In3Ga2As4Sb (R3m) (at 3 GPa) was studied in DFT (PBEsol), where its calculated band gap equals 0.00 eV.